First-principles data

cubic Mg2NSc6 (space group Fm-3m)
functional: MACE-MPA-0 (machine-learned potential)
B0: 64 GPa

orthorhombic BaIn (space group Cmmm)
functional: r²SCAN
orbital-resolved DOS at EF for Ba 5d (eV⁻¹ per Ba atom): 0.42
orbital-resolved DOS at EF for In 5s (eV⁻¹ per In atom): 0.028
orbital-resolved DOS at EF for In 5p (eV⁻¹ per In atom): 0.68

TiPt3Al2 (space group P-3m1)
functional: r²SCAN
electronic density of states at the Fermi level N(EF): 0.52 per eV per atom

melt-quenched amorphous Nb0.51Ge0.17Ti0.17La0.15O2.18
functional: r²SCAN with HSE06's shift
remark: a learned potential made the glass
computed Eg (Tauc): 4.287 eV
RI at 633 nm: 2.116

orthorhombic Bi2Te3 (space group Fmm2), hole transport
functional: HSE06+SOC
S (300 K, doping 1e+18 cm⁻³): 172 μV K⁻¹
S (300 K, doping 1e+19 cm⁻³): 338 μV K⁻¹
S (300 K, doping 1e+20 cm⁻³): 168 μV K⁻¹
S (300 K, doping 1e+21 cm⁻³): 39 μV K⁻¹

YAg3P2S8 (space group C2/c)
functional: r²SCAN
1D u_rms(Ag) at 298 K: 0.160 angstrom
1D u_rms(Y) at 298 K: 0.114 angstrom
1D u_rms(P) at 298 K: 0.110 angstrom
1D u_rms(S) at 298 K: 0.128 angstrom

IrBr2Cl2 (space group P2/m)
functional: r²SCAN+rVV10
total magnetic moment per atom: 0.0 μ_B/atom

rhombohedral Bi2STe2 (space group R3m), for T = 300 K
functional: r²SCAN+rVV10
phonon frequency below which 50% of the heat is carried for a grain size of 100 nm: 33 cm^-1
phonon frequency below which 90% of the heat is carried for a grain size of 100 nm: 88 cm^-1

tetragonal Ga2GeTi5 (space group I4/mcm)
functional: r²SCAN
ωp: 2.45 eV
r.m.s. Fermi speed: 2.49 ×10⁵ m/s
resistivity–mean free path product (ρλ): 22.0 ×10⁻¹⁶ Ω m²
smallest principal plasma frequency: 2.21 eV
max. plasma freq.: 2.56 eV
ρλ product along the best axis: 20.0 ×10⁻¹⁶ Ω m²

tetragonal Ni9Zn2Zr (space group P4/mmm)
functional: r²SCAN
saturation magnetization: 0.23 T
spin polarization ratio at the Fermi level: -66 %

SrCaGe (space group P-62m), (10-10) surface, 6.9 Å film
functional: AM05
workfunction: 1.2 eV

hexagonal TeY (space group P63/mmc)
functional: r²SCAN+rVV10
n(Y 4d) per atom summed over filled states: 2.3
n(Te 5s) per atom summed over filled states: 1.6
centre of gravity of the occupied Te 5s states with respect to the Fermi energy: -12.92 eV
n(Te 5p) per atom summed over filled states: 4.5
centre of gravity of the occupied Te 5p states with respect to the Fermi energy: -4.61 eV

rhombohedral Bi2O6ScTl (space group R3)
functional: r²SCAN
n(Tl 6s) per atom summed over filled states: 0.8
barycentre of the filled part of the Tl 6s band referenced to the valence band edge Ev: -5.73 eV
n(Tl 6p) per atom summed over filled states: 0.7
barycentre of the filled part of the Tl 6p band referenced to the valence band edge Ev: -3.37 eV
n(Bi 6s) per atom summed over filled states: 1.7
barycentre of the filled part of the Bi 6s band referenced to the valence band edge Ev: -8.04 eV

tetragonal LiSbSr (space group P4/nmm)
functional: r²SCAN
heat of formation: -1.1 eV atom⁻¹

tetragonal AuBaSn3(101) (space group I4mm), Sn termination above Au and, on the other side, Ba termination above Sn and Sn
functional: r²SCAN
mean surface excess energy per unit area: 0.63 J/m²
azimuthally averaged mean surface stress (tensile > 0): 0.3 N/m

tetragonal Ge2NbNi9 (space group P4/mmm)
functional: r²SCAN
spectral reflectance R(λ) at 450 nm: 57 %
spectral reflectance R(λ) at 550 nm: 61 %
spectral reflectance R(λ) at 633 nm: 64 %
spectral reflectance R(λ) at 650 nm: 65 %

orthorhombic CaN2OW (space group Pmc21)
functional: r²SCAN shifted to the HSE06 gap
computed absorption onset energy minus bandgap: 0.20 eV
direct optical absorption onset E_onset at 10 μm⁻¹: 3.09 eV
optical absorption coefficient for vertical transitions at a wavelength of 589 nm: 0.00 per μm
ideal PCE at 0.5 μm absorber thickness (direct transitions only): 8.9 %

monoclinic Ge5SeTe4 (space group C2/m)
functional: HSE06+SOC
Seebeck coefficient along the most conductive principal axis at 600 K without doping: 184 μV K⁻¹

Ba2PtCu (space group R3m)
functional: r²SCAN
TCR at 300 K: 0.34 % per K
specific electrical resistance at 77 K: 7.7 μΩ-cm
8 nm wire resistivity at 300 K along the best of three axes: 51 μΩ-cm
current-weighted carrier mean free path ℓ (300 K): 6.3 nm
Drude lifetime τD at T = 300 K: 13 fs
Wiedemann–Franz estimate of κe at T = 300 K: 21 W/m-K

orthorhombic Ga2Hf3SiTa2 (space group Cmcm)
functional: r²SCAN
heat of formation: -0.6 eV atom⁻¹

SrHf4N6 (space group Cmcm)
functional: r²SCAN
heat of formation: -1.8 eV atom⁻¹

orthorhombic BaMgPtZn2 (space group Imm2)
functional: r²SCAN
unscreened Drude plasma energy: 4.64 eV
minimum Drude plasma frequency over polarization directions: 4.11 eV
lowest plasmon energy: 10.59 eV
localized surface plasmon resonance quality factor −ε1/ε2 at 633 nm: 1.1
solar absorptance of an opaque sample: 31 %
daylight transmission at 10 nm thickness: 38 %

rhombohedral Au2Pt7Sr3 (space group R-3m)
functional: r²SCAN
real part of the dielectric function at 633 nm: -6.3
imaginary dielectric function ε2(633 nm): 23

monoclinic GaRb3S3 (space group C2/m)
functional: HSE06
computed smallest valence-to-conduction band separation at the same k-point: 3.73 eV
computed Eg (with SOC): 3.70 eV

monoclinic C8H13Br2NO4 (space group P21)
functional: r²SCAN+rVV10
Bader volume averaged over C sites: 7.5 Å³
Bader volume averaged over H sites: 6.2 Å³
Bader volume averaged over O sites: 14.9 Å³
Bader volume averaged over N sites: 6.6 Å³
Bader volume averaged over Br sites: 35.2 Å³

hexagonal PPd6Sn2 (space group P-62m)
functional: r²SCAN
real part of the dielectric function at 633 nm: -4.5
imaginary dielectric function ε2(633 nm): 29

orthorhombic OSn (space group Pbcm)
functional: r²SCAN+rVV10
mh* (DOS): 4.5 m_e
effective valence band density of states (300 K): 2.4e+20 cm⁻³
energy separation ΔE to the next valence band: 0.00 eV

orthorhombic Cu11LiPt4 (space group Pmmm), pair in the middle configuration
functional: GGA-PBEsol
density of electronic states g(E) within roughly 0.4 eV on either side of the Fermi level: 0.455 states/eV per atom
pair interaction energy (negative = attractive): 0.085 eV

tetragonal K2Na2SeTe (space group P4mm)
functional: GGA-PBEsol
elastic stiffness c33: 33.78 GPa
elastic stiffness c44: 10.27 GPa
Poisson's ratio from the Hill-averaged bulk and shear moduli: 0.268
vL (polycrystal): 3.430 km s⁻¹
transverse elastic wave velocity in the polycrystal: 1.931 km s⁻¹
θD from elastic constants: 203.4 K

Ca2LaNbO6 (space group P21/c)
functional: r²SCAN
V/N: 14 Å³/atom

P63/mmc TaS2(0001) on P63mc GaN(11-20)
functional: r²SCAN+rVV10
minimum distance across the interface d_min: 2.62 angstrom
interface dipole: 0.278 eV

orthorhombic Al2BaSi2 (space group Cmcm)
functional: r²SCAN
single-crystal elastic constant C11: 115 GPa
single-crystal elastic constant C12: 29.8 GPa
single-crystal elastic constant C13: 42.9 GPa
single-crystal elastic constant C22: 119 GPa
single-crystal elastic constant C23: 32.8 GPa
single-crystal elastic constant C33: 95.4 GPa